DFT results

Q: What does r2SCAN give for Y2Pd3Ga9 (C2/c)?
A: The E$_{hull}$ is 21 meV/atom, the energy of cohesion is 3.92 eV atom⁻¹, the density of states at the Fermi energy is 0.42 per eV per atom, the bare electronic specific heat coefficient γ is 13.9 mJ/(mol K²) and the crystallographic density D$_{x}$ is 7.79 g/cm³.

Q: What does r2SCAN give for V$_{3}$RhN (No. 221)?
A: The E$_{hull}$ is 78 meV/atom, the energy of cohesion is 5.60 eV atom⁻¹, the density of states at the Fermi energy is 0.66 per eV per atom, the bare electronic specific heat coefficient γ is 7.75 mJ/(mol K²) and the crystallographic density D$_{x}$ is 7.55 g/cm³.

Q: What does PBEsol+DMFT give for 1T-TiSe$_{2}$?
A: The Sommerfeld coefficient is 1.713 mJ/(mol K²).

Q: What does r2SCAN give for Mg3Ag4Zn4 (I4/mmm)?
A: The E$_{hull}$ is 42 meV/atom, the energy of cohesion is 2.15 eV atom⁻¹, the density of states at the Fermi energy is 0.24 per eV per atom, the bare electronic specific heat coefficient γ is 6.3 mJ/(mol K²) and the crystallographic density D$_{x}$ is 6.99 g/cm³.

Task: estimate the r2SCAN result for ScHfZr$_{2}$N (No. 123).
Answer: E$_{hull}$ 135 meV/atom, energy of cohesion 6.07 eV atom⁻¹, density of states at the Fermi energy 0.86 per eV per atom, bare electronic specific heat coefficient γ 10.20 mJ/(mol K²), crystallographic density D$_{x}$ 7.40 g/cm³ and spin-orbit-corrected formation energy per atom -0.763 eV atom⁻¹

Q: What does r2SCAN give for GaAl$_{5}$ (No. 164)?
A: The E$_{hull}$ is 33 meV/atom, the energy of cohesion is 3.43 eV atom⁻¹, the density of states at the Fermi energy is 0.38 per eV per atom, the bare electronic specific heat coefficient γ is 5.40 mJ/(mol K²) and the crystallographic density D$_{x}$ is 3.52 g/cm³.

Q: What does PET-OMAD-S (machine-learned potential) give for scheelite-type CaSeO$_{4}$?
A: The orientation-averaged linear thermal expansion coefficient α$_{L}$(300 K) is 14.25 ppm/K, the Grüneisen constant γ at 300 K is 1.391, the C$_{P}$(T = 300 K) is 113.16 J/(mol K) and the entropy S at T = 298.15 K is 114.00 J/(mol K).

Task: estimate the r2SCAN result for amorphous Fe56B27Ge11C6 (remark: a learned potential made the glass).
Answer: S$_{vib}$ at T = 300 K 2.84 k_B per atom and zero-point energy (ZPE) 55.6 meV/atom

Task: estimate the r2SCAN+rVV10 result for Nd$_{2}$BC (No. 12).
Answer: E$_{hull}$ 0.0 meV/atom, density of states at the Fermi energy 0.54 per eV per atom, bare electronic specific heat coefficient γ 5.08 mJ/(mol K²) and crystallographic density D$_{x}$ 5.96 g/cm³

Task: estimate the r2SCAN result for NbO$_{2}$ (No. 14).
Answer: E$_{hull}$ 53 meV/atom, energy of cohesion 6.78 eV atom⁻¹, density of states at the Fermi energy 0.07 per eV per atom, bare electronic specific heat coefficient γ 0.51 mJ/(mol K²) and crystallographic density D$_{x}$ 6.37 g/cm³
When NbO2 (tetragonal, I41/a) is measured, the cohesive energy is 6.9272 eV per atom (0 K) and the density is 5.9 g/cm³ (theoretical density).

Q: What does PET-MAD, harmonic, at constant volume, on a structure that the potential relaxed and DFT didn't give for LaSnTaO$_{6}$ (No. 14)?
A: The harmonic vibrational heat capacity at T = 298 K using a machine-learning force field (MLFF) is 175.5 J/(mol K).

Q: What does r2SCAN give for Sc$_{8}$Ti (No. 139)?
A: The E$_{hull}$ is 104 meV/atom, the energy of cohesion is 4.00 eV atom⁻¹, the density of states at the Fermi energy is 1.05 per eV per atom, the bare electronic specific heat coefficient γ is 22.23 mJ/(mol K²) and the crystallographic density D$_{x}$ is 3.10 g/cm³.

Q: What does PET-OMAD-S (machine-learned potential) give for LaNiC$_{2}$ (No. 38)?
A: The lowest ω$_{opt}$(Γ) (< 0 if imaginary) is 154.5 cm^-1, the orientation-averaged linear thermal expansion coefficient α$_{L}$(300 K) is 8.710 ppm/K, the Grüneisen constant γ at 300 K is 1.544, the C$_{P}$(T = 300 K) is 77.36 J/(mol K) and the entropy S at T = 298.15 K is 86.64 J/(mol K).

Q: What does r2SCAN give for Ca4Pt2N (I4/mmm)?
A: The E$_{hull}$ is 109 meV/atom, the energy of cohesion is 4.33 eV atom⁻¹, the density of states at the Fermi energy is 0.46 per eV per atom, the bare electronic specific heat coefficient γ is 7.49 mJ/(mol K²), the crystallographic density D$_{x}$ is 5.90 g/cm³ and the spin-orbit-corrected formation energy per atom is -0.784 eV atom⁻¹.

Task: estimate the PET-OMAD-S (machine-learned potential) result for YNiC$_{2}$ (No. 38).
Answer: lowest ω$_{opt}$(Γ) (< 0 if imaginary) 191.1 cm^-1, orientation-averaged linear thermal expansion coefficient α$_{L}$(300 K) 10.87 ppm/K, Grüneisen constant γ at 300 K 1.924, C$_{P}$(T = 300 K) 77.08 J/(mol K) and entropy S at T = 298.15 K 80.24 J/(mol K)

Q: What does PBEsol+DMFT give for Co4Pd3Ni2 (C2/m)?
A: The Sommerfeld coefficient is 285.21 mJ/(mol K²).

Task: estimate the r2SCAN result for CdAlSbTe (No. 160).
Answer: entropy S at T = 298.15 K 157.68 J/(mol K)

Q: What does r2SCAN give for PtIn$_{6}$Ge$_{2}$ (No. 189)?
A: The E$_{hull}$ is 107 meV/atom, the energy of cohesion is 3.19 eV atom⁻¹, the density of states at the Fermi energy is 0.40 per eV per atom, the bare electronic specific heat coefficient γ is 8.55 mJ/(mol K²), the crystallographic density D$_{x}$ is 8.40 g/cm³ and the spin-orbit-corrected formation energy per atom is -0.095 eV atom⁻¹.

Task: estimate the r2SCAN result for BaZn$_{2}$ (No. 12).
Answer: E$_{hull}$ 41 meV/atom, energy of cohesion 1.85 eV atom⁻¹, density of states at the Fermi energy 0.47 per eV per atom, bare electronic specific heat coefficient γ 3.30 mJ/(mol K²) and crystallographic density D$_{x}$ 5.24 g/cm³

Task: estimate the r2SCAN+U result for BaCo3O6 (C2/m).
Answer: vib. entropy (50 K) 13 J/(mol K), vib. entropy (100 K) 39 J/(mol K), vib. entropy (200 K) 99 J/(mol K), vib. entropy (298 K) 160 J/(mol K), vib. entropy (600 K) 303 J/(mol K) and vib. entropy (1000 K) 423 J/(mol K)

Q: What does r2SCAN give for Ti4V (P-1)?
A: The E$_{hull}$ is 76 meV/atom, the energy of cohesion is 4.61 eV atom⁻¹, the density of states at the Fermi energy is 1.07 per eV per atom, the bare electronic specific heat coefficient γ is 12.65 mJ/(mol K²) and the crystallographic density D$_{x}$ is 4.80 g/cm³.
Experimentally, V0.2Ti0.8 (alloy, bcc, Im-3m) has a Sommerfeld coefficient of 6.9 mJ/(mol K²) (normal state).

Task: estimate the r2SCAN result for MnPdRhO$_{6}$ (No. 163).
Answer: E$_{hull}$ 158 meV/atom, energy of cohesion 4.29 eV atom⁻¹, density of states at the Fermi energy 0.29 per eV per atom, bare electronic specific heat coefficient γ 6.21 mJ/(mol K²) and crystallographic density D$_{x}$ 6.75 g/cm³

Q: What does PBEsol+DMFT give for a (110) slab of TiAu$_{2}$Cu (No. 123) (6.3-Å-thick slab)?
A: The Sommerfeld coefficient is 15.876 mJ/(mol K²).

Q: What does PBEsol+DMFT give for PdO$_{2}$F$_{5}$ (No. 1) (-1.2% uniaxial strain parallel to [001])?
A: The Sommerfeld coefficient is 35.784 mJ/(mol K²).

Q: What does r2SCAN give for Rh$_{2}$CuBi (No. 225)?
A: The E$_{hull}$ is 102 meV/atom, the energy of cohesion is 4.26 eV atom⁻¹, the density of states at the Fermi energy is 0.76 per eV per atom, the bare electronic specific heat coefficient γ is 7.20 mJ/(mol K²), the crystallographic density D$_{x}$ is 12.68 g/cm³ and the spin-orbit-corrected formation energy per atom is 0.061 eV atom⁻¹.

Q: What does r2SCAN+U give for VSiO3 (C2/c)?
A: The constant-volume heat capacity at 50 K is 5.5 J/(mol K), the constant-volume heat capacity at 100 K is 25.5 J/(mol K), the constant-volume heat capacity at 200 K is 60.5 J/(mol K), the constant-volume heat capacity at 298 K is 82.0 J/(mol K), the constant-volume heat capacity at 600 K is 109.0 J/(mol K) and the constant-volume heat capacity at 1000 K is 118.5 J/(mol K).

Task: estimate the r2SCAN result for CuSn with Au on 5 of 10 Cu sites and Zn on 1 of 10 Sn sites.
Answer: volume change on formation from the elements -0.902 %, Δ$_{f}$H -0.130 eV/atom and E$_{hull}$ (compound itself excluded from the hull) 0.0033 eV/atom

Task: estimate the r2SCAN result for Yb$_{3}$Sn$_{5}$ (No. 63).
Answer: E$_{hull}$ 0.0 meV/atom, energy of cohesion 3.39 eV atom⁻¹, density of states at the Fermi energy 0.54 per eV per atom, bare electronic specific heat coefficient γ 10.16 mJ/(mol K²), crystallographic density D$_{x}$ 8.74 g/cm³ and spin-orbit-corrected formation energy per atom -0.587 eV atom⁻¹

Task: estimate the r2SCAN+rVV10 result for amorphous 52Ta$_{2}$O$_{5}$·26Ga$_{2}$O$_{3}$·22Bi$_{2}$O$_{3}$ (remark: a learned potential made the glass).
Answer: S$_{vib}$ at T = 300 K 2.65 k_B per atom and zero-point energy (ZPE) 67.4 meV/atom

Q: What does r2SCAN give for Cu7In3 with Pd on 8 of 28 Cu sites (remark: it fails the test of stability)?
A: The volume change on formation from the elements is -8.91 %, the Δ$_{f}$H is -0.2093 eV/atom and the E$_{hull}$ (compound itself excluded from the hull) is 0.0713 eV/atom.

Q: What does r2SCAN give for HfTi2Sn (P4/mmm)?
A: The E$_{hull}$ is 41 meV/atom, the energy of cohesion is 5.04 eV atom⁻¹, the density of states at the Fermi energy is 0.96 per eV per atom, the bare electronic specific heat coefficient γ is 9.08 mJ/(mol K²), the crystallographic density D$_{x}$ is 8.48 g/cm³ and the spin-orbit-corrected formation energy per atom is -0.294 eV atom⁻¹.

Task: estimate the r2SCAN+U result for MgTi$_{2}$VO$_{6}$ (No. 146).
Answer: constant-volume heat capacity at 50 K 10 J/(mol K), constant-volume heat capacity at 100 K 54 J/(mol K), constant-volume heat capacity at 200 K 140 J/(mol K), constant-volume heat capacity at 298 K 186 J/(mol K), constant-volume heat capacity at 600 K 230 J/(mol K) and constant-volume heat capacity at 1000 K 242 J/(mol K)